Calculations on hexagonal ZrTe (space group P-6m2) (+2.4% strain along the [0001] axis, no transverse cell relaxation) with PBE (remark: doubtful) yield an electronic density of states near the Fermi level (within about 0.2 eV) of 0.156 states/eV per atom.

With AM05, we obtain for orthorhombic PtNiSi2 (space group Pmn21) an electronic density of states near the Fermi level (within about 0.2 eV) of 0.251 states/eV per atom.